Mo2NTi [P6_3/mmc]
functional: SevenNet-0 (machine-learned potential)
cell volume: 105.1 Å³
number of atoms in the cell: 8

CdI2 [R-3m]
functional: r2SCAN+rVV10
cell volume (hexagonal axes, Z = 15): 1615 Å³

RuTa5 [Cmmm]
functional: DFT-r2SCAN
cell volume: 205.4 Å³
number of atoms in the cell: 12

Ba3LuSb2O9 [Immm]
functional: PBE0
cell volume: 887.4 Å³
number of atoms in the cell: 60